Computed values

Ba2PtAu3Ge4 (P-4m2)
functional: r²SCAN
maximum ρλ over the transport axes: 42.2 ×10⁻¹⁶ Ω m²

Ta14V (P4_2/mnm)
functional: r²SCAN
maximum ρλ over the transport axes: 31.6 ×10⁻¹⁶ Ω m²

Mn2Pd9Bi (P4/mmm)
functional: r²SCAN
maximum ρλ over the transport axes: 18.1 ×10⁻¹⁶ Ω m²
transport spin polarization Pt: 20 %

Au3InSn (P2_1/m)
functional: r²SCAN
maximum ρλ over the transport axes: 13.0 ×10⁻¹⁶ Ω m²